La4GeTe3 (space group I4/mmm) by the Boltzmann equation for a metal (r²SCAN, scaled by Ziman's formula, with PBEsol's spin-orbit correction) → Ziman resistivity ρ_e-ph at T = 77 K (r²SCAN plus SOC correction, if any) 5.81 μΩ cm
HfRe intermetallic (space group Pm-3m) by the Boltzmann equation for a metal (r²SCAN, scaled by Ziman's formula, with PBEsol's spin-orbit correction) → Ziman resistivity ρ_e-ph at T = 77 K (r²SCAN plus SOC correction, if any) 1.08 μΩ cm